Calculated properties

In experiments on MgAg (Pm-3m) at ambient pressure, the heat capacity is 48.8 J/(mol K) (290 to 373 K). In experiments on MgAg (Pm-3m) at ambient pressure, the linear thermal expansion coefficient is 21 10⁻⁶/K (293 K). B2 MgAg (at 10 GPa) was studied in PET-OMAD-S (machine-learned potential), where its orientation-averaged linear thermal expansion coefficient α_L(300 K) equals 13.01 ppm/°C, its mode-averaged Grüneisen parameter at T = 300 K equals 1.844, its constant-pressure heat capacity (Cp) at 300 K equals 47.00 J/(mol K) and its S at 298.15 K equals 64.80 J/(mol K).

LaYSn6 in Fm-3m was studied in PET-OMAD-S (machine-learned potential), where its orientation-averaged linear thermal expansion coefficient α_L(300 K) equals 17.43 ppm/°C, its mode-averaged Grüneisen parameter at T = 300 K equals 1.918, its constant-pressure heat capacity (Cp) at 300 K equals 202.32 J/(mol K) and its S at 298.15 K equals 393.12 J/(mol K).

Within DFT-PBEsol, Zn₂SO in P-4m2 is found to have an orientation-averaged linear thermal expansion coefficient α_L(300 K) of 6.071 ppm/°C, a mode-averaged Grüneisen parameter at T = 300 K of 0.796, a constant-pressure heat capacity (Cp) at 300 K of 86.84 J/(mol K) and a S at 298.15 K of 106.16 J/(mol K).

In the lab, Nb (Im-3m) at ambient pressure shows a Grüneisen parameter of 1.58, a heat capacity of 25.3 J/(mol K) (annealed) and a standard entropy of 36.54 J/(mol K) (298 K). In the lab, Nb (bcc, Im-3m) at ambient pressure shows a linear thermal expansion coefficient of 7.1 10⁻⁶/K (298 K). Nb (at 4 GPa) was studied in PET-OMAD-S (machine-learned potential), where its orientation-averaged linear thermal expansion coefficient α_L(300 K) equals 8.345 ppm/°C, its mode-averaged Grüneisen parameter at T = 300 K equals 1.734, its constant-pressure heat capacity (Cp) at 300 K equals 24.23 J/(mol K) and its S at 298.15 K equals 36.28 J/(mol K).